BaYAgS3 in Cmcm, No. 63, p-type conduction; HSE06+SOC; Seebeck coefficient α for a doping density of 1e+18/cm³ at 600 K 627 uV/K; Seebeck coefficient α for a doping density of 1e+19/cm³ at 600 K 430 uV/K; Seebeck coefficient α for a doping density of 1e+20/cm³ at 600 K 248 uV/K; Seebeck coefficient α for a doping density of 1e+21/cm³ at 600 K 107 uV/K
MgCd2ZnO4 in Imma, No. 74, conduction electrons; HSE06+SOC; Seebeck coefficient α for a doping density of 1e+18/cm³ at 600 K -390 uV/K; Seebeck coefficient α for a doping density of 1e+19/cm³ at 600 K -201 uV/K; Seebeck coefficient α for a doping density of 1e+20/cm³ at 600 K -64 uV/K
Ca3InAs2N in Immm, No. 71, conduction electrons; HSE06+SOC; Seebeck coefficient α for a doping density of 1e+18/cm³ at 600 K -94 uV/K; Seebeck coefficient α for a doping density of 1e+19/cm³ at 600 K -114 uV/K; Seebeck coefficient α for a doping density of 1e+20/cm³ at 600 K -91 uV/K
Na3CaMg3AlF14 in R-3m, No. 166, p-type conduction; r²SCAN+SOC (remark: The holes are so heavy that they may hop rather than move in bands, which the calculation assumes); Seebeck coefficient α for a doping density of 1e+18/cm³ at 600 K 878 uV/K; Seebeck coefficient α for a doping density of 1e+19/cm³ at 600 K 680 uV/K; Seebeck coefficient α for a doping density of 1e+20/cm³ at 600 K 482 uV/K; Seebeck coefficient α for a doping density of 1e+21/cm³ at 600 K 285 uV/K
As2SO6 in P21212, No. 18, p-type conduction; HSE06+SOC; Seebeck coefficient α for a doping density of 1e+18/cm³ at 600 K 657 uV/K; Seebeck coefficient α for a doping density of 1e+19/cm³ at 600 K 459 uV/K; Seebeck coefficient α for a doping density of 1e+20/cm³ at 600 K 266 uV/K; Seebeck coefficient α for a doping density of 1e+21/cm³ at 600 K 107 uV/K
Cu4HfS4 in I-42m, electrons; HSE06+SOC; Seebeck coefficient α for a doping density of 1e+18/cm³ at 600 K -608 uV/K; Seebeck coefficient α for a doping density of 1e+19/cm³ at 600 K -411 uV/K; Seebeck coefficient α for a doping density of 1e+20/cm³ at 600 K -222 uV/K; Seebeck coefficient α for a doping density of 1e+21/cm³ at 600 K -86 uV/K
beta-WP2, conduction electrons; r²SCAN+SOC (remark: The undoped crystal's own electrons and holes change the coefficient by 10 μV/K or more up to 10²¹ per cm³ at 300 K, up to 10²¹ at 600 K and up to 10²¹ at 900 K, and the second set's often at heavier doping and lower temperature too. Those values, of which some even have their sign reversed, hang on the overlap, and on giving electrons and holes the same relaxation time. r2SCAN can close a real gap. HSE06 gives these bands no gap); Seebeck coefficient α for a doping density of 1e+18/cm³ at 600 K 1 uV/K; Seebeck coefficient α for a doping density of 1e+19/cm³ at 600 K 1 uV/K; Seebeck coefficient α for a doping density of 1e+20/cm³ at 600 K 1 uV/K; Seebeck coefficient α for a doping density of 1e+21/cm³ at 600 K -2 uV/K
Ruddlesden-Popper Sr2SnO4 in I4/mmm, holes; r²SCAN+SOC; Seebeck coefficient α for a doping density of 1e+18/cm³ at 600 K 726 uV/K; Seebeck coefficient α for a doping density of 1e+19/cm³ at 600 K 528 uV/K; Seebeck coefficient α for a doping density of 1e+20/cm³ at 600 K 330 uV/K; Seebeck coefficient α for a doping density of 1e+21/cm³ at 600 K 142 uV/K